intermetallic Hf2WNi (P4/mmm); r2SCAN; absorption of a small sphere in water (400 to 700 nm): 15 μm²/μm³; absorption of a small sphere in water (700 to 1350 nm): 5.2 μm²/μm³